Computed values

Compound  Symmetry  Theory  Conventional cell volume [Å³]  Number of atoms in the cell
tetragonal Mn6Ir2N  #123  PBE  106.9  9